We ran r2SCAN on LaBe [#194] and found that its cell volume V (4 atoms) is 90.48 Å³.